- ordered YGe0.75Si0.25(001) (Pmm2): r2SCAN (remark: on the first side of (001), next to Ge and Y) activation barrier E_a for dissociative adsorption of N2(g) calculated with the r2SCAN functional 1.13 eV, dissociation barrier of adsorbed N2 (r2SCAN) 1.96 eV, N2 dissociation TS energy (r2SCAN) 1.130 eV, N2 dissociated-state energy with the fragments next to each other (r2SCAN meta-GGA) -0.89 eV